Computed values

At the derived from AMSET without the carriers' screening of phonons (r2SCAN's bands fitted to HSE06's, with spin-orbit coupling), and from the phonons' Boltzmann equation (r2SCAN+rVV10) level, Sr3P2 (space group I-42d) shows a dimensionless figure of merit at 600 K, optimized over hole concentration, with the phonon thermal conductivity scaled from 300 K of 0.232.

According to r2SCAN+U, Tl2SrNpF8 (space group Pmmm) has a μ0M of 0.16 T.

According to r²SCAN, TaCoNi2 (space group P4/mmm) has a first-neighbor distance r(Ni–Ni) of 2.52 Å and a shortest Ta–Co bond length of 2.52 Å.

At the r²SCAN level, YNiP (space group P63/mmc) shows a R(450 nm) of 31 %, a R(550 nm) of 37 %, a R(633 nm) of 54 % and a R(650 nm) of 55 %.